CsPuI6 (P-1)
functional: r²SCAN+U
net moment per formula unit: 0.00 μB

tetragonal Hf5Te4 (I4/m)
functional: r²SCAN+rVV10
total spin moment: 0.00 μB/formula unit

monoclinic Li3PaV2Te6 (C2/m)
functional: r²SCAN+rVV10
total spin moment: 0.00 μB/formula unit

TiAuCu2 (P4/mmm)
functional: BLYP
remark: another spin order may be lower
net moment per formula unit: 0.52 μB

tetragonal Mg2TiAu3 (P4/mmm)
functional: r²SCAN
remark: other calculations of this phase find no net moment
total magnetic moment: 1.1 μB per formula unit

murdochite-type Ni6MnO8
functional: SCAN
remark: not the ground state
total spin moment: 15.0 μB per formula unit

monoclinic SrCoNiP2 (C2)
functional: r²SCAN
remark: another spin order may be lower
magnetic moment: 1.18 μB/formula unit

triclinic Pb2Mn2CrO9 (P-1)
functional: r²SCAN+U
remark: the magnetic order is undecided
net magnetic moment: 6.00 μB/formula unit

FePtPd2 (Fm-3m)
functional: PBE
remark: another spin order may be lower
total magnetic moment per formula unit: 3.94 μB

monoclinic Rb2Fe3ZrF12 (C2/m)
functional: r²SCAN
remark: another spin order may be lower
magnetic moment: 4.03 μB per formula unit

CsNa7Br2 (P4/mmm)
functional: optB86b-vdW
magnetic moment: 0.00 μB/formula unit

Y8MgAg2 (C2/m)
functional: r²SCAN
net moment per formula unit: 0.52 μB

monoclinic LiAm(CO3)2 (C2/c)
functional: r²SCAN
magnetic moment: 6.0 μB/formula unit

tetragonal CaGeN2 (I-42d)
functional: r²SCAN
magnetic moment: 0.00 μB/formula unit

tetragonal Ru2CoPt4Al (P4/mmm)
functional: PBEsol
remark: not the ground state
total spin moment: 2.66 μB/formula unit

rhombohedral Hf2AlN (R-3m)
functional: r²SCAN
total spin moment: 0.00 μB/formula unit